DFT results

Formula  Space group  Case  Functional  Result
Ba$_3$GeS$_5$  Pnma  absolute temperature 300 K  r²SCAN+rVV10  ω at 50% κ$_{ph}$ accumulation 32 1/cm; ω at 90% κ$_{ph}$ accumulation 86 1/cm
Au$_4$LaGe$_2$(021)  Cmmm  -  DFT-r2SCAN  surface formation energy 0.91 J m-2